Crystal	Space group	Theory	Energy of mixing from GaN and BN in the P63mc structure [meV/atom]
GaBN2	Cm, No. 8	LDA	378.8